Simulation summary

According to DFT-PBEsol, Sb substituting for S (site 2 of 3) in Cd2STe (P3m1) (1 in 9) has a ΔE_sub of 1.91 eV.
According to r2SCAN+rVV10, a Sb-on-Mo substitution (SbMo) in WMoS2Te2 (No. 160) (1 out of 4) has a ΔE_sub of 4.08 eV.
According to DFT-PBEsol, a Ge-on-Bi substitution (GeBi) (site 2 of 4) in SrLa2Bi9 (No. 123) (1 out of 18) has a ΔE_sub of 0.46 eV.